LDA gives Co3Si [Pm-3m] a magnetic moment per formula unit of 0.67 μB.